compound  space group  method  result
Hf2Mn3Ir  R-3m  r2SCAN meta-GGA  conventional cell volume (hexagonal axes) 286.7 Å³; number of formula units Z 3
CaMgGa2Al  I-4m2  r2SCAN meta-GGA  cell volume V 208.7 Å³; number of formula units Z 2; volume per atom 20.87 Å³
trigonal Be2LiNaP2  P-3m1, No. 164  PET-OMAD-S+D3(BJ) (machine-learned potential)  cell volume V 85.31 Å³; number of formula units Z 1
cubic AlIrMnNb  F-43m, No. 216  r2SCAN meta-GGA  unit-cell volume (16 atoms) 225.5 Å³
hexagonal TiNpU  P-6m2, No. 187  r2SCAN meta-GGA  cell volume (Z = 1) 54.03 Å³; volume per atom 18.01 Å³
Ba2Cu3O5  Cmmm  HSE06 hybrid DFT  unit cell volume 299.0 Å³; number of formula units Z 2
tetragonal K2HgN4O12  I-42m, No. 121  r2SCANh  unit-cell volume 611.8 Å³; number of atoms in the cell 38
SbSI  Pnma  DFT-LDA  unit cell volume 331.7 Å³; number of atoms in the cell 12